Calculated properties

At the DFT-r2SCAN level, GaZn2BaSi in I4mm shows an average volume of barium atoms by Bader partitioning of 25.1 Å³, an average volume of zinc atoms by Bader partitioning of 17.7 Å³, an average volume of gallium atoms by Bader partitioning of 21.2 Å³ and an average volume of silicon atoms by Bader partitioning of 23.8 Å³.
At the DFT-r2SCAN level, In2Sc2Ca in P4/mbm shows an average volume of calcium atoms by Bader partitioning of 17.0 Å³, an average volume of scandium atoms by Bader partitioning of 14.6 Å³ and an average volume of indium atoms by Bader partitioning of 39.8 Å³.
According to DFT-r2SCAN, CuCsO2 in Cmcm has an average volume of cesium atoms by Bader partitioning of 36.9 Å³, an average volume of copper atoms by Bader partitioning of 12.7 Å³ and an average volume of oxygen atoms by Bader partitioning of 16.2 Å³.
According to r²SCAN+rVV10, Cs3Ge2I7 in I4/mmm has an average volume of cesium atoms by Bader partitioning of 41.3 Å³, an average volume of germanium atoms by Bader partitioning of 18.7 Å³ and an average volume of iodine atoms by Bader partitioning of 49.9 Å³.
According to r²SCAN+U, Fe4O9P2 in P21/c has an average volume of iron atoms by Bader partitioning of 10.4 Å³, an average volume of phosphorus atoms by Bader partitioning of 2.8 Å³ and an average volume of oxygen atoms by Bader partitioning of 13.5 Å³.
At the r²SCAN+rVV10 level, NaK3Po2 in Ibam shows an average volume of potassium atoms by Bader partitioning of 25.8 Å³, an average volume of sodium atoms by Bader partitioning of 11.6 Å³ and an average volume of polonium atoms by Bader partitioning of 75.7 Å³.
According to r²SCAN+rVV10, SnPbK2Cl6 in R3 has an average volume of potassium atoms by Bader partitioning of 21.9 Å³, an average volume of lead atoms by Bader partitioning of 25.5 Å³, an average volume of tin atoms by Bader partitioning of 23.9 Å³ and an average volume of chlorine atoms by Bader partitioning of 35.3 Å³.
At the DFT-r2SCAN level, Al2Ni9Nb in P4/mmm shows an average volume of niobium atoms by Bader partitioning of 11.9 Å³, an average volume of nickel atoms by Bader partitioning of 12.6 Å³ and an average volume of aluminum atoms by Bader partitioning of 5.2 Å³.
According to r²SCAN+U, FeMn23O32 in P-1 has an average volume of manganese atoms by Bader partitioning of 9.4 Å³, an average volume of iron atoms by Bader partitioning of 7.7 Å³ and an average volume of oxygen atoms by Bader partitioning of 12.8 Å³.
According to r²SCAN+rVV10, InYTe2 in P3m1 has an average volume of yttrium atoms by Bader partitioning of 16.6 Å³, an average volume of indium atoms by Bader partitioning of 38.0 Å³ and an average volume of tellurium atoms by Bader partitioning of 46.9 Å³.
According to DFT-r2SCAN, CoVSi in P21/m has an average volume of vanadium atoms by Bader partitioning of 9.9 Å³, an average volume of cobalt atoms by Bader partitioning of 12.4 Å³ and an average volume of silicon atoms by Bader partitioning of 13.3 Å³.
At the DFT-r2SCAN level, AlAgO2 in I-42d shows an average volume of silver atoms by Bader partitioning of 18.4 Å³, an average volume of aluminum atoms by Bader partitioning of 3.5 Å³ and an average volume of oxygen atoms by Bader partitioning of 14.4 Å³.